Calculated properties

Ir<sub>8</sub>Ni<sub>3</sub> (space group C2/m, no. 12) by SOGGA11 -> volume of the unit cell (Z = 2) 300.3 Å³
LiTl3Pa2Te6 (space group C2/m) by r2SCAN+rVV10 -> unit-cell volume 828.5 Å³, number of atoms in the cell 24
TiPN<sub>3</sub> (space group Pmc2<sub>1</sub>, no. 26) by DFT (r2SCAN) -> cell volume V (Z = 2) 120.1 Å³
Cs2KMoBrCl5 (space group I4mm) by SevenNet-l3i5 (machine-learned potential) -> unit cell volume 680.7 Å³, number of formula units Z 2, volume per atom 34.03 Å³